First-principles data

compound; symmetry; system; functional; result
LiZrPtGa; F-43m; +4.5% biaxial strain parallel to (001); GGA-PBEsol; min. optical phonon freq. at Γ (imag. as negative) 137.5 1/cm
In₂Al₂PAs₃; P3m1; +1.2% biaxial strain parallel to (10-10); r²SCAN; min. optical phonon freq. at Γ (imag. as negative) 43.78 1/cm
ordered K₂S₀.₅Se₀.₅; R-3m; -; GGA-PBEsol; min. optical phonon freq. at Γ (imag. as negative) 60.31 1/cm
LaPd₄Zn; Cmmm; -; HISS; min. optical phonon freq. at Γ (imag. as negative) 52.44 1/cm
ScCu₄Ga; F-43m; -; PET-OMat-S (machine-learned potential); min. optical phonon freq. at Γ (imag. as negative) 77.40 1/cm
Cd₂Zn₂SSe₃; Amm2; -; GGA-PBEsol; min. optical phonon freq. at Γ (imag. as negative) 37.28 1/cm
In4P3As; P3m1; -; r²SCAN; "min. optical phonon freq. at Γ (imag. as negative) 40.48 1/cm; directionally averaged lattice thermal conductivity κL at 300 K 36.39 W/(m K); phonon thermal conductivity κph in the plane normal to c at 300 K 38.65 W/(m K); c-axis lattice thermal conductivity at 300 K 31.87 W/(m K); average lattice thermal conductivity of the isotopically pure crystal at 300 K 36.52 W/(m K)"
GeSi3C6; Cm; at 5 GPa; r²SCAN; min. optical phonon freq. at Γ (imag. as negative) 159.3 1/cm